Crystal & Symmetry & Functional & Remark & Ratio of bulk to shear moduli (K/G) & Longitudinal speed of sound [km/s] & Transverse sound velocity [km/s] & Mean sound speed [km/s] & θ_Debye [K] & Minimum lattice thermal conductivity [W/(m K)] \\
\hline
TbMoO4F & P2_1/c & r²SCAN & - & 2.30 & 5.05 & 2.65 & 2.97 & 366 & 0.99 \\
C12H18NiO4 & P-1 & r²SCAN+rVV10 & - & 1.92 & 3.70 & 2.05 & 2.29 & 336 & 1.1 \\
Cu3WO6 & Pa-3 & r²SCAN & - & 2.27 & 5.57 & 2.94 & 3.28 & 431 & 1.2 \\
Zr3MnAl3Ge2 & P-62m & r²SCAN & metallic, and in good metals electrons carry most of the heat & 1.52 & 6.23 & 3.69 & 4.09 & 472 & 1.1 \\
CsK2Sc(PO4)2 & P-3m1 & r²SCAN & - & 1.68 & 5.89 & 3.40 & 3.77 & 458 & 1.2 \\
Sr2Pd3Ga4Sn & P-4m2 & r²SCAN & metallic, and in good metals electrons carry most of the heat & 3.40 & 3.93 & 1.80 & 2.03 & 220 & 0.55 \\
Ni2AuSn & Fm-3m & r²SCAN & metallic, and in good metals electrons carry most of the heat & 5.81 & 4.06 & 1.52 & 1.73 & 211 & 0.67 \\
Sr3Cu2Ga4 & C2/m & r²SCAN & metallic, and in good metals electrons carry most of the heat & 2.19 & 3.83 & 2.04 & 2.28 & 236 & 0.53 \\
IrBiP & P2_1/c & r²SCAN & - & 1.61 & 4.66 & 2.71 & 3.01 & 331 & 0.76 \\
K2S & Fm-3m & r²SCAN+rVV10 & - & 2.17 & 4.32 & 2.31 & 2.58 & 239 & 0.48 \\
CaIrPtGe2 & P4/nmm & r²SCAN & metallic, and in good metals electrons carry most of the heat & 2.78 & 4.38 & 2.16 & 2.43 & 274 & 0.70 \\
ScNiAlN & P4/nmm & r²SCAN & metallic, and in good metals electrons carry most of the heat & 2.53 & 7.05 & 3.59 & 4.02 & 512 & 1.4 \\